{"formula": "strontium aluminum nitride (Sr3Al3N5)", "sg": "P-1, No. 2", "xc": "DFT (r2SCAN)", "hole polaron level depth (ε_pol − E_VBM) [eV]": 0.68, "self-trapping energy of the hole polaron [eV]": 0.244}